compound & space group & case & method & wave-like tunneling fraction of the lattice thermal conductivity at 520 K from the Boltzmann transport equation in r2SCAN with the mass of one element altered [%] & four-phonon contribution to the total scattering rate of heat-carrying phonons at 520 K with one element's mass modified (BTE, r2SCAN) [%] & phonon mean free path at 50% cumulative lattice thermal conductivity at 520 K (BTE, r2SCAN, one element's mass changed) [nm] & κL along a at 520 K (BTE, r2SCAN, one element's mass modified) [W m-1 K-1] & phonon thermal conductivity along the b axis at T = 520 K from r²SCAN Boltzmann transport calculations with the mass of one atomic species modified [W m-1 K-1] & lattice thermal conductivity along the c axis at 520 K (BTE, r2SCAN, one element's mass modified) [W m-1 K-1] \\
\hline
strontium zirconium oxide Sr6ZrO8 & Fm-3m & temperature: 520, mass of: O, mass: 70.0 & Boltzmann equation in r2SCAN, with O's mass set to 70 & 18.00 & 14.0 & 9.2 & 2.22 & 2.22 & 2.22 \\